Computed values

A (103)-oriented surface of Ba2SrOs3Ir3B6 in F222, #22 was studied in r²SCAN, where its surface energy equals 1.44 J/m2. Within r²SCAN, Zr3Au4 in I4/mmm, #139 is found to have a resistivity times mean free path along worst axis of 84.6 ×10⁻¹⁶ Ω m². MgFeF4 in Cmmm (at 300 K) was studied in r2SCAN+U, where its frequency below which heat is carried in 100 nm grains (50%) equals 119 cm-1 and its frequency below which heat is carried in 100 nm grains (90%) equals 293 cm-1. Hf3MnPt12 in P4/mmm, #123 was studied in r²SCAN, where its energy of formation equals -1.00 eV/atom. Ba3Dy2P4S16 in Pbcn was studied in r2SCAN0, where its energy of formation equals -1.46 eV/atom. Within r²SCAN, sulvanite-type copper tantalum sulfide in P-43m, #215 (remark: signs depend on the cell's orientation) is found to have a piezoelectric stress coefficient (e14) of -0.10 C/m². Cu4AlS4 in I-42m, #121 was studied in r²SCAN, where its colour CIELAB (L*) equals 48, its colour CIELAB (a*) equals -3, its colour CIELAB (b*) equals -10 and its colour CIELAB (C*) equals 10. MgIr3B in P-62m, #189 was studied in r²SCAN, where its calculated band gap with spin-orbit coupling equals 0.00 eV. Within r²SCAN, the H interstitial adjacent to a Se vacancy (H_i–V_Se) in zinc-blende ZnSe is found to have a binding energy (positive if they attract) (v_Se(0) + H_i(+1) → v_Se–H_i(+1)) of 2.19 eV and a binding energy (positive if they attract) (v_Se(0) + H_i(-1) → v_Se–H_i(-1)) of 1.61 eV. LiSrTa2O6F in Imma, #74 was studied in r²SCAN, where its nearest neighbours (Ta–O) equals 1.97 Å, its nearest neighbours (Li–F) equals 2.11 Å and its nearest neighbours (Sr–F) equals 2.43 Å. a P21/m HfTe3(001)/Fd-3m Ge(100) junction was studied in r2SCAN+rVV10 (remark: this method failed a lab check: work of separation), where its work of separation equals 0.73 J/m². A (100)-oriented surface of ordered Hf0.5Zr2.5N4 in P21/m, #11 was studied in r²SCAN, where its surface energy equals 1.74 J/m2. Zn3Se2S in Cc was studied in r²SCAN, where its mean on site force constant (Zn) equals 103 N/m, its mean on site force constant (Se) equals 145 N/m and its mean on site force constant (S) equals 148 N/m. Within r2SCAN+rVV10, K2Ag3Cd in P63/mmc is found to have a volume of 24.6 Å³/atom. P63/m LaBr3(10-10) on an I4/mmm Cs2HgO2(101) substrate was studied in r2SCAN+rVV10 with HSE06 band edges, where its valence offset (film less substrate) equals -0.88 eV and its conduction offset (film less substrate) equals 0.12 eV. YCuMnTe3 in Cmcm, #63 was studied in r2SCAN+rVV10 (remark: without LO-TO splitting), where its top optical phonon equals 199 cm-1. Within r2SCAN+U, a random alloy of Sr3VRuO7 in I4/mmm is found to have a mean nearest neighbour distances (V–O) of 1.93 Å and a mean nearest neighbour distances (Ru–O) of 1.97 Å. Within r²SCAN, AuCu4Mg2Zn2 in Imm2, #44 is found to have a volume of 14.1 Å³/atom. Within r²SCAN, a (001)-oriented surface of Y3AlSe2 in Immm, #71 (12.7 Å film) is found to have a density of states within about 0.2 eV of the Fermi level of 0.179 states/eV per atom. Within RPBE, claudetite (As2O3) in P21/c (remark: it relaxed far from the starting structure) is found to have an energy of formation of -1.09 eV/atom. In experiments on As2O3 (P21/c), the formation enthalpy is -640.2 kJ/mol (monoclinic, 298 K). Within r²SCAN, Sc2RuAl3 in R-3m is found to have a unscreened plasma energy of free electrons of 4.12 eV, a least unscreened plasma energy over polarisations of 4.06 eV, a lowest plasmon of 16.54 eV, a plasmonic quality −ε1/ε2 at 633 nm of 0.22, a sunlight absorbed by an opaque piece of 40 % and a daylight through a 10 nm film of 31 %. AuInTe in P3m1, #156 was studied in r2SCAN+rVV10, where its permittivity at 633 nm (ε1) equals -3.7 and its permittivity at 633 nm (ε2) equals 22. Zr2Ir2Zn in Immm was studied in r²SCAN, where its states at the Fermi level per eV per atom of its element (Zr 4d) equals 1.26, its states at the Fermi level per eV per atom of its element (Ir 5d) equals 0.43 and its states at the Fermi level per eV per atom of its element (Zn 3d) equals 0.020. Within r2SCAN+rVV10, C24H36CoN2O8 in P1, #1 is found to have a mean Bader charge (N) of -1.07 e, a mean Bader charge (H) of 0.15 e, a mean Bader charge (Co) of 1.35 e, a mean Bader charge (C) of 0.23 e and a mean Bader charge (O) of -1.24 e.